1. Ir3Co, (100)-oriented film, approx. thickness 8 Å, Ni instead of the outermost Co: PBEsol+DMFT γel 21.572 mJ/(mol K²)
2. IrNiAg3Ru2 [Cm]: PBEsol+DMFT γel 38.598 mJ/(mol K²)
3. NbMo2Se4Te2 [P-6m2]: PBEsol+DMFT γel 23.040 mJ/(mol K²)
4. VMoS2Se2 [R3m], (0001) in-plane biaxial strain of -2.4%: PBEsol+DMFT γel 12.300 mJ/(mol K²)
5. Zr6VGa2 [P-62m], (10-10)-oriented surface, film 6.5 angstroms in thickness: PBEsol+DMFT γel 32.670 mJ/(mol K²)
6. W4Nb [P-1]: PBEsol+DMFT γel 4.450 mJ/(mol K²)
7. CoCuP [F-43m]: PBEsol+DMFT γel 8.535 mJ/(mol K²)
8. Ru4Co4Ni3Rh [Fmm2]: PBEsol+DMFT γel 105.72 mJ/(mol K²)
9. MoCo4Pt [F-43m], (001) in-plane biaxial strain of +2%: PBEsol+DMFT γel 53.988 mJ/(mol K²)
10. RuCo2Ag [P3m1]: PBEsol+DMFT γel 66.08 mJ/(mol K²)
11. VTe4 [P4/mcc]: PBEsol+DMFT γel 7.900 mJ/(mol K²)
12. LaCoSi3 [Fmm2]: PBEsol+DMFT γel 4.545 mJ/(mol K²)
13. RhAu [I41/amd]: PBEsol+DMFT γel 14.146 mJ/(mol K²)
14. VMoS2Te2 [R3m], with the lattice vectors of WMoS2Te2: PBEsol+DMFT γel 24.240 mJ/(mol K²)
15. SrRh2SiGe [Fmm2], atomic ordering with Fmm2 symmetry: PBEsol+DMFT γel 3.330 mJ/(mol K²)
16. Cr5Ir [P4/mmm]: PBEsol+DMFT γel 19.344 mJ/(mol K²)
17. CoPtW2P4 [P-3m1]: PBEsol+DMFT γel 6.824 mJ/(mol K²)
18. CrFeIr2 [I-4m2]: PBEsol+DMFT γel 33.028 mJ/(mol K²)
19. Zr2VTe6 [C2/m], free-standing 2D crystal, 1-layer-thick film: PBEsol+DMFT γel 61.605 mJ/(mol K²)
20. Ta7Co [Pm-3]: PBEsol+DMFT γel 23.680 mJ/(mol K²)
21. Cr3Co [Pm-3n], [001] axis strained uniaxially by +0.8%: PBEsol+DMFT γel 26.808 mJ/(mol K²)
22. Ir, (0001)-oriented film, approx. thickness 13 Å, Ru instead of the outermost Ir: PBEsol+DMFT γel 2.915 mJ/(mol K²)
23. Co2S [Cmcm], +1.5% [001]/[100] shear strain: PBEsol+DMFT γel 8.457 mJ/(mol K²)
24. HfTaNb2C4 [Cmmm]: PBEsol+DMFT γel 7.680 mJ/(mol K²)
25. Ni3SnN [Pm-3m]: PBEsol+DMFT γel 11.590 mJ/(mol K²)
26. ScNiLiAl [Imm2]: PBEsol+DMFT γel 9.956 mJ/(mol K²)
27. TiPtAl2 [P4/mmm], with the lattice vectors of TiNiAl2: PBEsol+DMFT γel 2.976 mJ/(mol K²)
28. CoSn2 [I4/mcm], [100] axis strained uniaxially by +1%: PBEsol+DMFT γel 4.692 mJ/(mol K²)
29. MoV2S4Se2 [P-3m1]: PBEsol+DMFT γel 31.869 mJ/(mol K²)
30. YTiInAl [P4mm], with the lattice vectors of YScInAl: PBEsol+DMFT γel 24.072 mJ/(mol K²)
31. TiAu5As [P4/mmm]: PBEsol+DMFT γel 18.445 mJ/(mol K²)
32. CrB-type MnB, (010) in-plane biaxial strain of +0.8%: PBEsol+DMFT γel 20.38 mJ/(mol K²); vs expt.: unstrained MnB (Pnma): Sommerfeld coefficient 5.48 mJ/(mol K²)